Ca2 Nb2 O7 in #12 was studied in DFT-r2SCAN, where its average on-site IFC (Ca) equals 143 N/m, its average on-site IFC (Nb) equals 672 N/m and its average on-site IFC (O) equals 224 N/m.
Within optPBE-vdW, In4AlGa5As8Bi2 in C2 (+1.5% shear strain between [010] and [100]) is found to have an energy relative to the unstrained structure of 0.665 meV atom⁻¹ and a shear stress τ of 0.499 GPa.
L10 FePd in P4/mmm was studied in DFT-r2SCAN, where its interband part of Im ε(ω) at a photon energy of 3 eV equals 12 and its interband part of Im ε(ω) at a photon energy of 5 eV equals 6.1.
Li2PbSnCl6 in R3 was studied in r2SCAN+rVV10, where its V/N equals 24 Å³/atom.
the Ge1 O32 Zr15(001) surface in #121 was studied in DFT-r2SCAN, where its surface energy σ equals 1.4 J/m².
O5 Pb3 Ti1 in #4 was studied in DFT-r2SCAN, where its lattice thermal conductivity along the most conductive direction at room temperature (BTE, r2SCAN) equals 1.29 W m-1 K-1.
Within r2SCAN+rVV10, Cl3 I4 Nb3 S1 in #156 is found to have a 4d orbital population per Nb atom (occupied states) of 4.0, a Nb 4d-band center vs. VBM (occupied states) of -2.45 eV, a 3p orbital population per S atom (occupied states) of 4.3, a S 3p-band center vs. VBM (occupied states) of -3.14 eV, a 5p orbital population per I atom (occupied states) of 5.2 and an I 5p-band center vs. VBM (occupied states) of -2.47 eV.
Cl8 Li2 Pa1 Pb1 in #2 was studied in r2SCAN+rVV10, where its energy separation to the next valence band of the same spin equals 2.20 eV and its energy separation between the spin-up and spin-down valence-band maxima equals 2.20 eV.
Within DFT-r2SCAN, AlNbO4 in P2/c (at 300 K) is found to have a median heat-carrier MFP of 29 nm, a median speed of heat-carrying phonons of 3.9 km/s and a thermal-conductivity-weighted median phonon lifetime of 6.2 ps.
Within DFT-r2SCAN, LaLuCu2O2Se2 in P4mm (+2% biaxial strain in the (100) plane, other dimensions held) (remark: doubtful) is found to have a static k value of 27.
the Na1 Nb3 O8(110) surface in #72 (terminated by 2 O over O and Na2Nb2, from the bulk band edges) was studied in DFT-HSE06, where its conduction band minimum below the vacuum level equals 3.6 eV.
fluorcaphite (SrCa4(PO4)3F) (calculated at 600 K) was studied in DFT-r2SCAN, where its phonon frequency at 50% of cumulative κ_lat (grain size 100 nm) equals 66 1/cm and its phonon frequency at 90% of cumulative κ_lat (grain size 100 nm) equals 328 1/cm.
Holes in HfRuIrAl in F-43m was studied in r2SCAN with spin–orbit coupling (remark: The undoped crystal's own electrons and holes change the coefficient by 10 μV/K or more up to 10¹⁹ per cm³ at 300 K, up to 10¹⁹ at 600 K and up to 10²⁰ at 900 K, and the second set's often at heavier doping and lower temperature too. Those values, of which some even have their sign reversed, hang on the gap, and on giving electrons and holes the same relaxation time. HSE06 gives these bands a gap of 0.49 eV), where its peak thermoelectric power factor per relaxation time at room temperature for a thermopower magnitude of 100 μV/K or more equals 2.9 ×10¹⁰ W/(m K² s) and its peak thermoelectric power factor per relaxation time at 900 K for a thermopower magnitude of 100 μV/K or more equals 27 ×10¹⁰ W/(m K² s).
Within r2SCAN+U, La2 O6 Pu1 Rb2 in #12 is found to have a total magnetic moment per atom of 0.4 Bohr magnetons per atom.
Au1 Ge2 S2 in #12 was studied in HSE06 with spin–orbit coupling, where its intrinsic S at room temperature (DOS scattering model) equals -17 uV/K, its intrinsic S at T = 600 K (DOS scattering model) equals -47 uV/K and its intrinsic S at T = 900 K (DOS scattering model) equals -58 uV/K.
Within DFT-r2SCAN, neutral La on the Zr site (La_Zr) in La1 N3 Ta1 Zr1 in #11 (vs. pure elements, 24 atoms/cell) is found to have a defect formation energy of 2.0 eV.
Within r2SCAN+rVV10 shifted to the HSE06 gap, Gd1 I6 Tl3 in #5 is found to have an index of refraction at 589 nm for light polarized 35° from the c-axis of 2.11, a refractive index at 589 nm in a direction 12° from the a axis of 2.18 and an index of refraction for b-polarized light (589 nm) of 2.20.
Within DFT-r2SCAN, Ca2BiNbO6 in Cmc21 (at 300 K) is found to have a phonon frequency at 50% of cumulative κ_lat (grain size 100 nm) of 47 1/cm and a phonon frequency at 90% of cumulative κ_lat (grain size 100 nm) of 386 1/cm.
Within r2SCAN+rVV10, Fe2 Te2 Y5 in #63 is found to have a C44 of 44.2 GPa, a C55 of 30.5 GPa and a C66 of 43.1 GPa.
Sc1 Sn1 Y1 in #129 was studied in DFT-r2SCAN, where its Drude plasma frequency equals 2.22 eV, its rms Fermi velocity ⟨v_F²⟩^(1/2) equals 2.84 ×10⁵ m/s, its ρ0λ product equals 29.6 ×10⁻¹⁶ Ω m², its plasma frequency along the direction where it is lowest equals 2.05 eV, its maximum Drude plasma frequency equals 2.30 eV and its figure of merit ρλ along the optimal transport axis equals 27.7 ×10⁻¹⁶ Ω m².
I3 O9 Yb1 in #14 was studied in DFT-r2SCAN, where its Yb spin moment magnitude (with SOC) equals 0.87 μ_B.
the Ba4 Cu3 Te3(01-13) surface in #164 was studied in DFT-r2SCAN, where its workfunction equals 3.0 eV.
Be1 Hg1 Te2 in #122 was studied in r2SCAN+rVV10, where its E_f equals -0.3 eV/atom.
Within DFT-r2SCAN, Mn2 Pd8 Zn1 in #12 is found to have a max. atomic-sphere spin moment ms of 4.13 μ_B.
Co2 P2 Ti1 in #164 was studied in mBEEF (remark: doubtful: it includes the strain energy of another functional's geometry), where its E_f equals -0.8 eV/atom.
Al1 Ga1 Rb2 Sn4 in #4 was studied in DFT-r2SCAN, where its lattice thermal conductivity along the most conductive direction at room temperature (BTE, r2SCAN) equals 1.01 W m-1 K-1.
Au1 Bi1 Eu1 O6 Y1 in #2 was studied in DFT-r2SCAN, where its V/N equals 15 Å³/atom.
Within r2SCAN+U, Al1 Mo1 O3 in #11 is found to have a ratio of bulk modulus to shear modulus of 2.03, a vl of 6.63 km/s, a shear sound velocity of 3.62 km/s, an average acoustic velocity of 4.03 km/s, a Debye temperature (ΘD) of 526 K and a minimum lattice thermal conductivity of 1.5 W m-1 K-1.
AuSiAs in C2 was studied in DFT-r2SCAN, where its 4p orbital population per As atom (occupied states) equals 3.5 and its As 4p-band center vs. VBM (occupied states) equals -3.61 eV.
Ag2 Lu1 Se6 Sr2 Y1 in #8 was studied in DFT-PBEsol, where its V/N equals 25 Å³/atom.
Within DFT-r2SCAN, Ba2AgAl3Ge4 in P-4m2 is found to have a bare intraband plasma frequency ħω_p of 4.29 eV, a lowest of the three principal unscreened plasma energies of 1.35 eV, a first (lowest) plasmon energy of 12.51 eV, an opaque-surface solar absorptance α_sol of 44 %, a fraction of daylight transmitted by a 10-nm-thick film of 20 % and an energy width ΔE of the hyperbolic window of 0.51 eV.
Mn1 Mo2 W2 in #166 was studied in DFT-r2SCAN, where its total magnetic moment per atom equals 0.0 Bohr magnetons per atom.